{"formula": "monoclinic Ba2Ga2SiO7(100) slab", "sg": "P21", "case": "terminated by half a layer of Ba, with O beneath", "xc": "r²SCAN", "Ba surface-atom displacement along the outward normal, referenced to the slab center [Å]": -0.44}
{"formula": "orthorhombic Gd2TiO5(001) slab", "case": "O-terminated, with Gd beneath", "xc": "r²SCAN", "O surface-atom displacement along the outward normal, referenced to the slab center [Å]": 0.02}
{"formula": "hexagonal Ba3Al5(0001) slab", "sg": "P63/mmc", "case": "terminated by half a layer of Ba, with Al beneath", "xc": "r²SCAN", "Ba surface-atom displacement along the outward normal, referenced to the slab center [Å]": -0.69}
{"formula": "BiGaAl2O6", "sg": "C2/c", "case": "(100) surface, ending in AlO2 over O", "xc": "r²SCAN", "O surface-atom displacement along the outward normal, referenced to the slab center [Å]": 0.05, "Al surface-atom displacement along the outward normal, referenced to the slab center [Å]": -0.15}